According to hybrid DFT (HSE06), AgCuF6 (R-3) has a unit cell volume (hexagonal axes, Z = 3) of 310.3 Å³ and a volume per atom of 12.93 Å³. According to DFT (r2SCAN), tetragonal Cu₂LiAsSe₄ (I-4) has a unit-cell volume of 350.6 Å³ and a number of atoms in the cell of 16. According to MACE-MPA-0+D3(BJ) (machine-learned potential), AgSbS2 (Pnma) has a unit cell volume of 369.9 Å³ and a number of formula units Z of 4. At the hybrid DFT (HSE06) level, La2Pb2S3OCl2 (Pm) shows a conventional cell volume of 310.1 Å³ and a number of atoms in the cell of 10. At the DFT (r2SCAN) level, cubic Zn₃AgRb₄F₁₂ (Im-3m) shows a unit cell volume of 582.0 Å³ and a number of atoms in the cell of 40. At the OFR2 level, cubic Y₂ZnO₄ (Fd-3m) shows a cell volume V of 785.1 Å³ and a number of atoms in the cell of 56. According to r²SCAN+D3(BJ), BiSbSeTe2 (Cm) has a cell volume of 637.2 Å³ and a number of formula units Z of 4. At the DFT (r2SCAN) level, orthorhombic InSr₃As₃ (Pnma) shows a volume of the unit cell (28 atoms) of 832.7 Å³ and a volume per atom of 29.74 Å³. According to SevenNet-l3i5 (machine-learned potential), rhombohedral Al₂PbB₂O₇ (R32) has a cell volume (hexagonal axes) of 522.5 Å³ and a number of atoms in the cell of 36. At the DFT (r2SCAN) level, tetragonal Ce₅AsS₄ (I4/mmm) shows a volume of the unit cell (Z = 2) of 505.4 Å³ and a volume per atom of 25.27 Å³. At the DFT (PBEsol) level, rhombohedral NiPt (R-3m) shows a cell volume (hexagonal axes) of 78.02 Å³, a number of formula units Z of 3 and a volume per atom of 13.00 Å³. At the BLYP level, Ba2ZrTiO6 (Fm-3m) shows a cell volume of 582.4 Å³ and a number of atoms in the cell of 40. At the DFT (PBEsol) level, cubic Cd₃MgSe₄ (P-43m) shows a cell volume of 221.5 Å³ and a number of atoms in the cell of 8. According to rev-vdW-DF2, rhombohedral BiSbTe₃ (R3m) has a conventional cell volume (hexagonal axes, Z = 3) of 507.4 Å³. According to DFT (r2SCAN), rhombohedral CaPbB₂O₆ (R-3) has a unit cell volume (hexagonal axes, Z = 3) of 349.8 Å³. At the DFT (r2SCAN) level, rhombohedral Ga₂Ta₅C₃ (R-3m) shows a volume of the unit cell (hexagonal axes, 30 atoms) of 405.9 Å³. At the SevenNet-l3i5 (machine-learned potential) level, β-Zn₂P₂O₇ shows a volume of the unit cell (22 atoms) of 246.4 Å³ and a volume per atom of 11.20 Å³. At the r²SCAN+rVV10 level, monoclinic AgPS₃ (C2/m) shows a unit cell volume of 419.8 Å³, a number of formula units Z of 4 and a volume per atom of 20.99 Å³. At the DFT (r2SCAN) level, tetragonal Pd₅HfMg₄ (P4/mmm) shows a volume of the conventional unit cell (Z = 1) of 163.4 Å³. According to DFT (PBEsol), tetragonal GaNiHf₂ (P4/mmm) has a unit cell volume (4 atoms) of 65.99 Å³ and a volume per atom of 16.50 Å³. At the hybrid DFT (HSE06) level, tetragonal CuAg₂Co (P4/mmm) shows a unit cell volume of 60.60 Å³ and a number of formula units Z of 1. According to DFT (LDA), rhombohedral Sn₂CdAs₂ (R-3m) has a volume of the conventional unit cell (hexagonal axes, Z = 3) of 355.0 Å³. At the DFT (PBE) level, tetragonal TaZrBa₂O₆ (P4/mmm) shows a unit-cell volume of 145.5 Å³ and a number of atoms in the cell of 10. According to MACE-MPA-0 (machine-learned potential), orthorhombic Pt₅PdGe₃ (Amm2) has a unit cell volume of 283.1 Å³ and a number of atoms in the cell of 18.